Task: estimate the r²SCAN+rVV10 result for rock-salt SnSb (space group Fm-3m).
Answer: total magnetic moment 0.00 μB per formula unit

Task: estimate the r2SCAN meta-GGA result for silver mercury iodide (space group P2$_{1}$/m, no. 11).
Answer: total magnetic moment 0.00 μB per formula unit

Q: What does r²SCAN+rVV10 give for ZnKP (space group P6$_{3}$/mmc, no. 194)?
A: The total magnetic moment is 0.00 μB per formula unit.

Q: What does r2SCAN meta-GGA give for Be$_{3}$Cr$_{3}$C (space group Fd-3m, no. 227)?
A: The total magnetic moment is 0.00 μB per formula unit.

Task: estimate the r²SCAN+U result for Al$_{2}$Ni$_{2}$O$_{5}$ (space group C2/m, no. 12).
Answer: total magnetic moment 0.00 μB per formula unit

Task: estimate the r²SCAN+rVV10 result for antimony(III) oxide (space group Ama2, no. 40).
Answer: total magnetic moment 0.00 μB per formula unit

Q: What does r2SCAN meta-GGA give for Ti$_{10}$O$_{19}$ (space group P-1, no. 2) (remark: the magnetic order is undecided)?
A: The total magnetic moment is 1.00 μB per formula unit.

Q: What does r2SCAN meta-GGA give for Zr$_{2}$Sc$_{2}$YN$_{5}$ (space group R3m, no. 160)?
A: The total magnetic moment is 0.00 μB per formula unit.

Q: What does GGA-PBEsol give for Ni$_{2}$PtFe (space group Pmma, no. 51) (remark: another spin order may be lower)?
A: The total magnetic moment is 4.69 μB per formula unit.

Task: estimate the rev-vdW-DF2+SOC result for FeSCl (space group C2/m, no. 12) (remark: another spin order may be lower).
Answer: total magnetic moment 1.06 μB per formula unit

Q: What does r²SCAN+D4 give for NbHfTe (space group P4/nmm, no. 129)?
A: The total magnetic moment is 0.00 μB per formula unit.

Task: estimate the r2SCAN meta-GGA result for Fe$_{4}$Zn$_{3}$S$_{9}$ (space group P1, no. 1).
Answer: total magnetic moment 0.00 μB per formula unit

Task: estimate the r2SCAN meta-GGA result for FeCa$_{16}$Si$_{7}$O$_{32}$ (space group P1, no. 1) (remark: the magnetic order is undecided).
Answer: total magnetic moment 4.00 μB per formula unit

Task: estimate the r2SCAN meta-GGA result for Sn$_{2}$FeMnLa (space group I-4m2, no. 119) (remark: not the ground state).
Answer: total magnetic moment 6.66 μB per formula unit

Q: What does BLYP give for CoTi$_{5}$ (space group P4/mmm, no. 123) (remark: doubtful: the smearing may have much effect on the result)?
A: The total magnetic moment is 0.01 μB per formula unit.

Task: estimate the GGA-PBEsol result for VSeTe (space group P-6m2) (remark: another spin order may be lower).
Answer: total magnetic moment 0.76 μB per formula unit

Task: estimate the HSE06 hybrid DFT result for FeVSc$_{2}$O$_{6}$ (space group P2$_{1}$/c, no. 14) (remark: another spin order may be lower).
Answer: total magnetic moment 7.0 μB per formula unit

Task: estimate the r2SCAN meta-GGA result for Al$_{2}$SiO$_{5}$ (space group Pbam, no. 55).
Answer: total magnetic moment 0.00 μB per formula unit

Q: What does HSE06 hybrid DFT give for CdAg$_{2}$SiSe$_{2}$S$_{2}$ (space group Pc, no. 7)?
A: The total magnetic moment is 0.00 μB per formula unit.

Task: estimate the r²SCAN+U result for K3MoO4 (space group P21/c) (remark: the magnetic order is undecided).
Answer: total magnetic moment 1.00 μB per formula unit

Q: What does HSE06 hybrid DFT give for CoIr2In3 (space group P-3m1) (remark: another spin order may be lower)?
A: The total magnetic moment is 1.60 μB per formula unit.

Q: What does r2SCAN meta-GGA give for AlCo$_{4}$Ti (space group F-43m, no. 216)?
A: The total magnetic moment is 5.27 μB per formula unit.

Task: estimate the r²SCAN+U+rVV10 result for Fr3MoCl6 (space group P-31c).
Answer: total magnetic moment 3.0 μB per formula unit

Task: estimate the PBE+U result for ZnV$_{3}$ScO$_{8}$ (space group Cc, no. 9).
Answer: total magnetic moment 0.00 μB per formula unit

Q: What does r2SCAN meta-GGA give for NpNaO$_{4}$ (space group C2/m, no. 12)?
A: The total magnetic moment is 0.00 μB per formula unit.

Q: What does r2SCAN meta-GGA give for Tm2Cu2Pb (space group Cmmm) (remark: 4f moments left out)?
A: The total magnetic moment is 0.00 μB per formula unit.

Task: estimate the r²SCAN+rVV10 result for In3NpCl7 (space group Cm).
Answer: total magnetic moment 3.00 μB per formula unit

Task: estimate the r²SCAN+rVV10 result for TaCuGe2 (space group P4/nmm).
Answer: total magnetic moment 0.00 μB per formula unit

Task: estimate the GGA-PBEsol result for CuRh (space group P-6m2, no. 187).
Answer: total magnetic moment 0.13 μB per formula unit

Task: estimate the r2SCAN meta-GGA result for A15 Ta3Au (space group Pm-3n).
Answer: total magnetic moment 0.43 μB per formula unit

Q: What does r2SCAN meta-GGA give for MoVHf (space group Imma, no. 74)?
A: The total magnetic moment is 0.00 μB per formula unit.

Task: estimate the r²SCAN+rVV10 result for KBS2 (space group R-3c).
Answer: total magnetic moment 0.00 μB per formula unit